U2Ta6O19 (Cmcm) by r²SCAN+U → conduction-band effective mass along b 2.6 m_e, electron effective mass along [100] 2.8 m_e, effective mass of electrons along the crystallographic c axis 3.7 m_e
CsLiZrBr6 (P-31c) by r²SCAN+rVV10 → electron effective mass in the ab plane 6.4 m_e, effective mass of electrons along the crystallographic c axis 14 m_e
As2P (P1) by r2SCAN → electron effective mass along an axis tilted 15 degrees from [111] 0.12 m_e, electron effective mass along an axis tilted 7 degrees from [1−1−1] 0.59 m_e, electron effective mass along an axis tilted 6 degrees from [01−1] 1.9 m_e
LiAgHgI4 (I-4) by r²SCAN+rVV10 → electron effective mass in the ab plane 0.39 m_e, effective mass of electrons along the crystallographic c axis 0.60 m_e